First-principles data

At the MACE-MPA-0 (machine-learned potential) level, Ti6N (Cmmm) shows a unit cell volume (14 atoms) of 211.4 Å³ and a volume per atom of 15.10 Å³.
At the PBE level, orthorhombic Rb(H2SeO3)(HSeO3) (P212121, #19) shows a volume of the conventional unit cell of 733.9 Å³ and a number of atoms in the cell of 48.
At the r²SCAN level, Mg2Rh3In5 (C2/c) shows a volume of the conventional unit cell of 786.8 Å³, a number of atoms in the cell of 40 and a volume per atom of 19.67 Å³.
According to PET-OMat-S (machine-learned potential), tetragonal Ru3Pt (I4/mmm, #139) has a conventional cell volume (Z = 4) of 226.8 Å³ and a volume per atom of 14.18 Å³.
At the r²SCAN level, hexagonal PoO2 (P63/mmc, #194) shows a volume of the conventional unit cell (12 atoms) of 384.8 Å³.
At the LDA level, cubic ZnIn2S4 (Fd-3m, #227) shows a cell volume (Z = 8) of 1156 Å³.
According to r²SCAN, Mn3Fe2B2 (Amm2) has a cell volume V (Z = 2) of 142.1 Å³.
According to r²SCAN, monoclinic ordered Sr2AgHg0.5Cd1.5V3O12 (C2/c, #15) has a unit-cell volume (160 atoms) of 2218 Å³ and a volume per atom of 13.86 Å³.
At the r2SCAN+U+rVV10 level, tetragonal WOF4 (I4/m, #87) shows a unit cell volume (Z = 8) of 784.8 Å³ and a volume per atom of 16.35 Å³.
At the r2SCAN+rVV10 level, monoclinic CdZnAl2In2O8 (Cm, #8) shows a unit cell volume of 324.1 Å³ and a number of formula units Z of 2.
According to LDA, orthorhombic ordered Hf0.75Ti0.25O2 (Pmmm, #47) has a unit cell volume of 137.9 Å³ and a number of atoms in the cell of 12.
According to PBEsol, hexagonal Hf3Co3Ge2Si (P-62m, #189) has a unit cell volume (Z = 1) of 129.6 Å³.